Computed values

Q: What does PET-OMAD-S (machine-learned potential) give for orthorhombic Cu₂Nb₃S₆Te (space group Amm2)?
A: The unit cell volume (Z = 2) is 438.2 Å³.

Task: estimate the rev-vdW-DF2 result for MnGeP2 (space group I-42d).
Answer: unit cell volume 319.7 Å³ and number of atoms in the cell 16

Q: What does DFT (r2SCAN) give for orthorhombic Ca₂LaGaS₅ (calcium lanthanum gallium sulfide) (space group Pnma)?
A: The unit cell volume (36 atoms) is 832.3 Å³.

Q: What does DFT (r2SCAN) give for orthorhombic TaPbS₂ (tantalum lead sulfide) (space group Cmcm)?
A: The unit cell volume (Z = 4) is 350.4 Å³.